Calculated properties

Q: What does r2SCAN give for AlPS$_4$ (aluminium thiophosphate) in I$\bar{4}$, no. 82?
A: The elastic constant (C16) is 1.8 GPa.

Q: What does r2SCAN give for Ba$_7$O$_{15}$Ta$_3$ in P1, no. 1?
A: The elastic constant (C11) is 142 GPa, the elastic constant (C12) is 50.8 GPa, the elastic constant (C13) is 57.1 GPa, the elastic constant (C22) is 134 GPa, the elastic constant (C23) is 51.7 GPa and the elastic constant (C33) is 144 GPa.

Task: estimate the r2SCAN result for AgAu$_2$Ca$_2$Zn in Ibam, no. 72.
Answer: elastic constant (C44) 24.2 GPa, elastic constant (C55) 16.3 GPa and elastic constant (C66) 25.0 GPa

Task: estimate the r2SCAN result for PtSnTi$_6$ in Pm$\bar{3}$, no. 200.
Answer: elastic constant (C11) 252 GPa, elastic constant (C12) 86.6 GPa and elastic constant (C44) 61.2 GPa

Task: estimate the r²SCAN+U result for F$_5$MoSr in C2/c, no. 15.
Answer: elastic constant (C44) 24.3 GPa, elastic constant (C55) 49.5 GPa, elastic constant (C66) 10.0 GPa, elastic constant (C15) 54.5 GPa, elastic constant (C25) -19.5 GPa and elastic constant (C35) -22.5 GPa

Q: What does r2SCAN give for Ni$_3$SeTe in P2$_1$/m, no. 11?
A: The elastic constant (C44) is 37.5 GPa, the elastic constant (C55) is 42.3 GPa, the elastic constant (C66) is 34.9 GPa, the elastic constant (C15) is -2.8 GPa, the elastic constant (C25) is -7.8 GPa and the elastic constant (C35) is -0.6 GPa.

Task: estimate the r²SCAN+rVV10 result for Ge$_2$La$_4$SSe in P2/m, no. 10.
Answer: elastic constant (C46) 19.1 GPa

Q: What does r2SCAN give for Al$_8$Rh$_2$Si in C2/m, no. 12?
A: The elastic constant (C44) is 66.8 GPa, the elastic constant (C55) is 76.2 GPa, the elastic constant (C66) is 65.1 GPa, the elastic constant (C15) is -3.8 GPa, the elastic constant (C25) is -8.6 GPa and the elastic constant (C35) is 4.5 GPa.

Q: What does r2SCAN give for Sr3Ca7 in C2/m?
A: The elastic constant (C46) is 0.1 GPa.

Task: estimate the r²SCAN+rVV10 result for Sn5Te6 in R-3m.
Answer: elastic constant (C11) 61.7 GPa, elastic constant (C12) 28.5 GPa, elastic constant (C13) 27.4 GPa, elastic constant (C33) 43.3 GPa, elastic constant (C44) 11.9 GPa and elastic constant (C14) -5.6 GPa

Task: estimate the r2SCAN result for CS$_5$Sc$_5$ in C2/m, no. 12.
Answer: elastic constant (C46) 2.0 GPa

Q: What does r2SCAN give for PtSi$_2$Sr$_2$ in C2/m, no. 12?
A: The elastic constant (C11) is 72.6 GPa, the elastic constant (C12) is 35.3 GPa, the elastic constant (C13) is 35.9 GPa, the elastic constant (C22) is 123 GPa, the elastic constant (C23) is 40.5 GPa and the elastic constant (C33) is 113 GPa.

Task: estimate the r²SCAN+U result for CaFeO2 in P-421m.
Answer: elastic constant (C11) 300 GPa, elastic constant (C12) 79.0 GPa, elastic constant (C13) 72.2 GPa, elastic constant (C33) 106 GPa, elastic constant (C44) 27.9 GPa and elastic constant (C66) 60.2 GPa

Q: What does r²SCAN+rVV10 give for CrS$_5$SeTa$_2$ in Cm, no. 8?
A: The elastic constant (C46) is 2.8 GPa.

Task: estimate the r²SCAN+U result for CaO$_{12}$Ti$_4$Y$_3$ in P1, no. 1.
Answer: elastic constant (C45) -2.6 GPa, elastic constant (C46) 0.8 GPa and elastic constant (C56) -2.3 GPa

Q: What does r2SCAN give for FO$_4$PZn$_2$ in C2/c, no. 15?
A: The elastic constant (C44) is 56.8 GPa, the elastic constant (C55) is 43.2 GPa, the elastic constant (C66) is 45.6 GPa, the elastic constant (C15) is -4.0 GPa, the elastic constant (C25) is -20.6 GPa and the elastic constant (C35) is 0.0 GPa.

Task: estimate the r2SCAN result for Ga$_{10}$O$_{20}$Sr$_3$Ti in C2/m, no. 12.
Answer: elastic constant (C46) 3.6 GPa

Task: estimate the r2SCAN result for Y2ZnIn3 in Pmm2.
Answer: elastic constant (C11) 87.1 GPa, elastic constant (C12) 45.8 GPa, elastic constant (C13) 43.1 GPa, elastic constant (C22) 136 GPa, elastic constant (C23) 45.3 GPa and elastic constant (C33) 138 GPa

Task: estimate the r2SCAN result for NaH$_3$Se$_2$O$_6$ (sodium trihydrogen selenite) in P2$_1$/c, no. 14.
Answer: elastic constant (C11) 48.7 GPa, elastic constant (C12) 15.3 GPa, elastic constant (C13) 11.5 GPa, elastic constant (C22) 22.4 GPa, elastic constant (C23) 16.1 GPa and elastic constant (C33) 54.6 GPa

Q: What does r2SCAN give for AuRu$_5$Y$_6$ in Immm, no. 71?
A: The elastic constant (C11) is 175 GPa, the elastic constant (C12) is 76.5 GPa, the elastic constant (C13) is 91.9 GPa, the elastic constant (C22) is 190 GPa, the elastic constant (C23) is 78.0 GPa and the elastic constant (C33) is 177 GPa.

Task: estimate the r²SCAN+rVV10 result for RhF$_4$ (rhodium(IV) fluoride) in P2$_1$/c, no. 14.
Answer: elastic constant (C46) -24.1 GPa

Task: estimate the r2SCAN result for AsS$_2$SiY$_4$ in P2/m, no. 10.
Answer: elastic constant (C44) 67.7 GPa, elastic constant (C55) 67.6 GPa, elastic constant (C66) 57.7 GPa, elastic constant (C15) -18.5 GPa, elastic constant (C25) 15.8 GPa and elastic constant (C35) 1.2 GPa

Task: estimate the r2SCAN result for AgGa$_6$In in Pmm2, no. 25.
Answer: elastic constant (C11) 80.1 GPa, elastic constant (C12) 48.0 GPa, elastic constant (C13) 52.7 GPa, elastic constant (C22) 69.9 GPa, elastic constant (C23) 54.7 GPa and elastic constant (C33) 91.0 GPa

Q: What does r2SCAN give for PdSmSn in Pnma, no. 62?
A: The elastic constant (C11) is 140 GPa, the elastic constant (C12) is 52.7 GPa, the elastic constant (C13) is 63.2 GPa, the elastic constant (C22) is 156 GPa, the elastic constant (C23) is 95.2 GPa and the elastic constant (C33) is 149 GPa.